Computed values

Task: estimate the HSE06 result for CaFeSi2O6 (P-1).
Answer: sizes of the largest moments within atomic spheres (Fe) 3.52 μB

Task: estimate the HSE06 result for trigonal RhKRbCl$_{6}$ (P312, No. 149).
Answer: sizes of the largest moments within atomic spheres (Rh) 0.67 μB

Task: estimate the HSE06 result for monoclinic UCaSi$_{2}$O$_{7}$ (C2, No. 5).
Answer: sizes of the largest moments within atomic spheres (U) 1.69 μB

Task: estimate the HSE06 result for Zn2V3O8 (C2/m).
Answer: sizes of the largest moments within atomic spheres (V) 0.79 μB